Ir₂PtCoGe₂Si₆ (space group Pm) / r2SCAN+rVV10 / unit cell volume: 181.4 Å³ / number of formula units Z: 1
Li₂IrMg (space group I4/mmm) / DFT (LDA) / cell volume V: 109.9 Å³ / number of formula units Z: 2
C40 TaSi₂ (space group P6₄22) / SCAN / unit-cell volume: 128.7 Å³ / number of formula units Z: 3
CaGeIn₄O₈ (space group R3m) / DFT-HSE06 / unit cell volume (hexagonal axes): 581.8 Å³ / number of formula units Z: 3
AlCu₄Ag₂ (space group Imm2) / PET-OMAD-S (machine-learned potential) / unit cell volume: 186.9 Å³ / number of formula units Z: 2
ZnCdS₂ (space group P3m1) / Stillinger-Weber (force field) / unit cell volume: 88.64 Å³ / number of atoms in the cell: 4
lonsdaleite Ge / DFT-r2SCAN / cell volume: 91.26 Å³ / number of atoms in the cell: 4 / volume per atom: 22.81 Å³
SrTlB2O6 (space group R-3) / DFT-PBEsol / volume of the unit cell (hexagonal axes): 388.3 Å³ / number of atoms in the cell: 30
Mo₂WTiSi₂Ge₆ (space group Imm2) / DFT-r2SCAN / cell volume: 355.2 Å³ / number of atoms in the cell: 24 / volume per atom: 14.80 Å³
Sn₂GaFe₅ (space group Cmmm) / DFT-PBEsol / unit cell volume (Z = 2): 216.0 Å³
Al₂GaInP₄ (space group P-4m2) / GFN1-xTB (tight binding) / unit-cell volume: 181.8 Å³ / number of formula units Z: 1
VFeN₂ (space group P6₃/mmc) / DFT-r2SCAN / cell volume (Z = 2): 68.24 Å³
Ni₃Co (space group I4/mmm) / PET-OMat-S (machine-learned potential) / unit cell volume: 86.19 Å³ / number of formula units Z: 2 / volume per atom: 10.77 Å³
AlScO₃ (space group Cm) / MACE-MPA-0 (machine-learned potential) / conventional cell volume: 220.6 Å³ / number of formula units Z: 4
CuSiNS (space group Pca2₁) / DFT-r2SCAN / volume of the conventional unit cell (Z = 4): 225.8 Å³ / volume per atom: 14.11 Å³
kappa-Na₂Si₂O₅ / DFT-r2SCAN / unit cell volume: 465.5 Å³ / number of atoms in the cell: 36 / volume per atom: 12.93 Å³
Al₂PtBa (space group Cmcm) / DFT-r2SCAN / conventional cell volume (Z = 4): 391.8 Å³
Ag₅H₄F (space group R-3m) / DFT-PBEsol / cell volume (hexagonal axes, Z = 3): 322.5 Å³
ilmenite-type NbNaO₃ (space group R-3) / PBE+D3(BJ)-ATM / unit-cell volume (hexagonal axes, 30 atoms): 386.3 Å³
B₂NP (space group R3m) / DFT (LDA) / unit cell volume (hexagonal axes, Z = 3): 102.3 Å³ / volume per atom: 8.524 Å³
PbRu2TiO6 (space group R3) / DFT-PBEsol / unit cell volume (hexagonal axes, Z = 3): 344.4 Å³ / volume per atom: 11.48 Å³
L12 ZnPt₃ / DFT-r2SCAN / cell volume: 59.08 Å³ / number of formula units Z: 1
Rb (space group Im-3m) / optB86b-vdW / unit-cell volume: 169.4 Å³ / number of atoms in the cell: 2 / volume per atom: 84.72 Å³
cubic SnO₂ (space group Pa-3) / PET-OMAD-S (machine-learned potential) / unit cell volume: 133.4 Å³ / number of atoms in the cell: 12